compound & symmetry & theory & result \\
\hline
SmSI & R$\bar{3}$m & r2SCAN+rVV10 & electric field gradient (EFG) V$_{zz}$ at sulfur nuclei -0.84 ×10²¹ V/m²; sulfur electric field gradient (EFG) asymmetry parameter 0.00; magnitude of e²qQ/h at the S site 1.41 MHz; highest nuclear quadrupole resonance frequency of sulfur 0.707 MHz; electric field gradient (EFG) V$_{zz}$ at iodine nuclei -2.97 ×10²¹ V/m²; iodine electric field gradient (EFG) asymmetry parameter 0.00 \\
FrAgF6 & R-3m & r2SCAN meta-GGA & electric field gradient (EFG) V$_{zz}$ at francium nuclei -5.33 ×10²¹ V/m²; francium electric field gradient (EFG) asymmetry parameter 0.00; electric field gradient (EFG) V$_{zz}$ at silver nuclei 0.45 ×10²¹ V/m²; silver electric field gradient (EFG) asymmetry parameter 0.00; electric field gradient (EFG) V$_{zz}$ at fluorine nuclei 30.3 ×10²¹ V/m²; fluorine electric field gradient (EFG) asymmetry parameter 0.04 \\
Cu$_{4}$MnHf & F$\bar{4}$3m & r2SCAN meta-GGA & electric field gradient (EFG) V$_{zz}$ at hafnium nuclei 0.00 ×10²¹ V/m²; electric field gradient (EFG) V$_{zz}$ at manganese nuclei 0.00 ×10²¹ V/m²; electric field gradient (EFG) V$_{zz}$ at copper nuclei -4.02 ×10²¹ V/m²; copper electric field gradient (EFG) asymmetry parameter 0.00; magnitude of e²qQ/h at the Cu site 21.4 MHz; highest nuclear quadrupole resonance frequency of copper 10.7 MHz \\
Al$_{2}$Ru$_{3}$Pr$_{5}$ & I2$_{1}$3 & r2SCAN meta-GGA & electric field gradient (EFG) V$_{zz}$ at ruthenium nuclei -14.4 ×10²¹ V/m²; ruthenium electric field gradient (EFG) asymmetry parameter 0.90; magnitude of e²qQ/h at the Ru site 160 MHz; highest nuclear quadrupole resonance frequency of ruthenium 42.9 MHz; electric field gradient (EFG) V$_{zz}$ at aluminum nuclei 2.93 ×10²¹ V/m²; aluminum electric field gradient (EFG) asymmetry parameter 0.00 \\
C$_{10}$H$_{22}$N$_{2}$O & C2/c & r2SCAN+rVV10 & electric field gradient (EFG) V$_{zz}$ at oxygen nuclei -13.1 ×10²¹ V/m²; oxygen electric field gradient (EFG) asymmetry parameter 0.77; magnitude of e²qQ/h at the O site 8.10 MHz; highest nuclear quadrupole resonance frequency of oxygen 2.23 MHz; electric field gradient (EFG) V$_{zz}$ at nitrogen nuclei -9.46 ×10²¹ V/m²; nitrogen electric field gradient (EFG) asymmetry parameter 0.13 \\
CrRb$_{2}$H$_{5}$ & P4/mmm & r2SCAN meta-GGA & electric field gradient (EFG) V$_{zz}$ at rubidium nuclei -7.16 ×10²¹ V/m²; rubidium electric field gradient (EFG) asymmetry parameter 0.69; magnitude of e²qQ/h at the Rb site 23.1 MHz; highest nuclear quadrupole resonance frequency of rubidium 12.4 MHz; electric field gradient (EFG) V$_{zz}$ at chromium nuclei 9.38 ×10²¹ V/m²; chromium electric field gradient (EFG) asymmetry parameter 0.00 \\
CaGaTeO5 & C2/c & r2SCAN meta-GGA & electric field gradient (EFG) V$_{zz}$ at calcium nuclei 5.81 ×10²¹ V/m²; calcium electric field gradient (EFG) asymmetry parameter 0.05; magnitude of e²qQ/h at the Ca site 5.73 MHz; highest nuclear quadrupole resonance frequency of calcium 1.23 MHz; electric field gradient (EFG) V$_{zz}$ at gallium nuclei 3.48 ×10²¹ V/m²; gallium electric field gradient (EFG) asymmetry parameter 0.34 \\
WZrK$_{2}$N$_{4}$ & I$\bar{4}$ & r2SCAN meta-GGA & electric field gradient (EFG) V$_{zz}$ at nitrogen nuclei -1.63 ×10²¹ V/m²; nitrogen electric field gradient (EFG) asymmetry parameter 0.62; magnitude of e²qQ/h at the N site 0.807 MHz; highest nuclear quadrupole resonance frequency of nitrogen 0.731 MHz \\
BaSrReN3 & P63/mmc & r2SCAN meta-GGA & electric field gradient (EFG) V$_{zz}$ at nitrogen nuclei 6.93 ×10²¹ V/m²; nitrogen electric field gradient (EFG) asymmetry parameter 0.49; magnitude of e²qQ/h at the N site 3.43 MHz; highest nuclear quadrupole resonance frequency of nitrogen 2.99 MHz \\
NpAg$_{2}$Na$_{2}$Te$_{4}$ & C2/m & r2SCAN+rVV10 & electric field gradient (EFG) V$_{zz}$ at sodium nuclei 0.46 ×10²¹ V/m²; sodium electric field gradient (EFG) asymmetry parameter 0.22; magnitude of e²qQ/h at the Na site 1.16 MHz; highest nuclear quadrupole resonance frequency of sodium 0.587 MHz; electric field gradient (EFG) V$_{zz}$ at silver nuclei 1.27 ×10²¹ V/m²; silver electric field gradient (EFG) asymmetry parameter 0.80 \\
MnPt$_{2}$Si & Cmcm & r2SCAN meta-GGA & electric field gradient (EFG) V$_{zz}$ at manganese nuclei 2.41 ×10²¹ V/m²; manganese electric field gradient (EFG) asymmetry parameter 0.35; magnitude of e²qQ/h at the Mn site 19.2 MHz; highest nuclear quadrupole resonance frequency of manganese 5.64 MHz; electric field gradient (EFG) V$_{zz}$ at silicon nuclei -2.82 ×10²¹ V/m²; silicon electric field gradient (EFG) asymmetry parameter 0.30 \\
La$_{2}$Ba$_{2}$Ge$_{4}$O$_{13}$ & C2/c & r2SCAN meta-GGA & electric field gradient (EFG) V$_{zz}$ at barium nuclei 9.04 ×10²¹ V/m²; barium electric field gradient (EFG) asymmetry parameter 0.96; magnitude of e²qQ/h at the Ba site 51.6 MHz; highest nuclear quadrupole resonance frequency of barium 29.5 MHz; electric field gradient (EFG) V$_{zz}$ at lanthanum nuclei -6.13 ×10²¹ V/m²; lanthanum electric field gradient (EFG) asymmetry parameter 0.92 \\
In$_{2}$AgY$_{3}$ & P$\bar{3}$m1 & r2SCAN meta-GGA & electric field gradient (EFG) V$_{zz}$ at silver nuclei 0.52 ×10²¹ V/m²; silver electric field gradient (EFG) asymmetry parameter 0.00 \\
hannayite ((NH$_{4}$)$_{2}$Mg$_{3}$(HPO$_{4}$)$_{4}$·8H$_{2}$O) & - & r2SCAN+rVV10 & electric field gradient (EFG) V$_{zz}$ at nitrogen nuclei 0.36 ×10²¹ V/m²; nitrogen electric field gradient (EFG) asymmetry parameter 0.29; magnitude of e²qQ/h at the N site 0.176 MHz; highest nuclear quadrupole resonance frequency of nitrogen 0.145 MHz \\
LiSH·H$_{2}$O & C2/m & r2SCAN+rVV10 & electric field gradient (EFG) V$_{zz}$ at lithium nuclei -0.101 ×10²¹ V/m²; lithium electric field gradient (EFG) asymmetry parameter 0.22; magnitude of e²qQ/h at the Li site 0.098 MHz; highest nuclear quadrupole resonance frequency of lithium 0.049 MHz; electric field gradient (EFG) V$_{zz}$ at oxygen nuclei -11.5 ×10²¹ V/m²; oxygen electric field gradient (EFG) asymmetry parameter 0.92 \\
PdAsS & P2$_{1}$3 & r2SCAN meta-GGA & electric field gradient (EFG) V$_{zz}$ at arsenic nuclei 14.1 ×10²¹ V/m²; arsenic electric field gradient (EFG) asymmetry parameter 0.00; magnitude of e²qQ/h at the As site 106 MHz; highest nuclear quadrupole resonance frequency of arsenic 52.9 MHz; electric field gradient (EFG) V$_{zz}$ at sulfur nuclei 7.21 ×10²¹ V/m²; sulfur electric field gradient (EFG) asymmetry parameter 0.00 \\